Formula, Symmetry, System, Method, Remark, Result
Sc2(CN2)3, R-3c, substitutional zinc impurity at the scandium site, r2SCAN with HSE06 band edges, further charges may be stable, N_unpaired (q = 0) 1; N_unpaired (q = -1) 0.00
MgZn7O8, Cm, "vacant zinc site, on the 2a site, fractional coordinates 0.09, 0, 0.67", r2SCAN with HSE06 band edges, -, N_unpaired (q = -1) 1; N_unpaired (q = -2) 0.00
CuAu-I ordered InGaAs2, -, arsenic on the gallium site, r2SCAN+rVV10 with HSE06 band edges, -, N_unpaired (q = +2) 0.00; N_unpaired (q = +1) 1; N_unpaired (q = 0) 0.00
SiC, P3m1, "substitutional aluminum impurity at the carbon site, on the 1c lattice site with fractional coordinates 2/3, 1/3, 0.95", r2SCAN with HSE06 band edges, -, N_unpaired (q = +2) 3; N_unpaired (q = +1) 2; N_unpaired (q = 0) 1; N_unpaired (q = -1) 0.00
Cs5BiMo4O16, C2/c, "substitutional fluorine impurity at the oxygen site, Wyck. 8f, x/a = 0.2, y/b = 0.44, z/c = 0.49", r2SCAN with HSE06 band edges, -, N_unpaired (q = +1) 0.00; N_unpaired (q = 0) 1; N_unpaired (q = -1) 0.00
Zn2GaPN4, I-4, "substitutional europium impurity at the zinc site, Wyckoff 2c, x = 0, y = 0.5, z = 0.25", r2SCAN with HSE06 band edges, -, N_unpaired (q = +1) 6; N_unpaired (q = 0) 7
CaIn2O4, Fd-3m, vacant indium site, r2SCAN with HSE06 band edges, -, N_unpaired (q = -2) 1; N_unpaired (q = -3) 0.00
Tm6UO12, R-3, "vacant oxygen site, Wyck. 18f, x/a = 0.03, y/b = 0.22, z/c = 0.4", r2SCAN with HSE06 band edges, further charges may be stable, N_unpaired (q = +2) 0.00; N_unpaired (q = +1) 1